Simulation summary

formula, space group, functional, result
Ni2V3Ba5O15, P-3m1, PBE+U, cell volume 342.0 Å³; number of formula units Z 1
MnHfSi, Pnma, PET-OMat-S (machine-learned potential), cell volume 181.6 Å³; number of formula units Z 4; volume per atom 15.13 Å³
NiCu8Ca7O16, Fmm2, HSE06, cell volume 1530 Å³; number of atoms in the cell 128; volume per atom 11.95 Å³
LaY2Ni2, Cmmm, r2SCAN, cell volume 235.6 Å³; number of formula units Z 2
Ta2RuAu, P4/mmm, r2SCAN, cell volume 65.04 Å³; number of atoms in the cell 4
C15 Rh2Lu, Fd-3m, "MACE-MPA-0 (a learned potential that was trained on PBE), at its own relaxed structure and not DFT's", cell volume 422.9 Å³; number of formula units Z 8
VTa2C, P63/mmc, SevenNet-0 (machine-learned potential), cell volume (Z = 2) 113.0 Å³
Zr3Sn3N8, Imm2, PBEsol, cell volume (Z = 2) 375.2 Å³
rock-salt RbCl, Fm-3m, PBE, cell volume 300.3 Å³; number of formula units Z 4
In4PN2Sb, P-4m2, LDA, cell volume (Z = 1) 171.2 Å³
GaNiPdTi, F-43m, OFR2, cell volume (16 atoms) 217.1 Å³
low quartz (SiO2), -, r2SCAN, cell volume 113.5 Å³; number of atoms in the cell 9
SnNiSrGe2, I4mm, PBEsol, cell volume (10 atoms) 204.5 Å³; volume per atom 20.45 Å³
Al2S3, P-3m1, vdW-DF3-opt2, cell volume (10 atoms) 197.7 Å³; volume per atom 19.77 Å³
RuCoSi4, P4/mmm, PBE, cell volume (6 atoms) 83.47 Å³
ordered ZnTe0.75Se0.25, Amm2, Stillinger-Weber (force field), cell volume 430.2 Å³; number of atoms in the cell 16